DFT results

CeFeS3Tl (Cmcm, No. 63); r2SCAN+rVV10; magnetization M 0.00 Bohr magnetons per atom
Cs2Pu(PO4)2 (P-3m1); DFT-r2SCAN; magnetization M 0.00 Bohr magnetons per atom
AlFe2La2 (Cmmm, No. 65); DFT-r2SCAN; magnetization M 0.00 Bohr magnetons per atom
Eu2O2Se (P-3m1, No. 164), uniaxial strain ε = -2% along [11-20]; DFT-PBEsol; magnetization M 2.40 Bohr magnetons per atom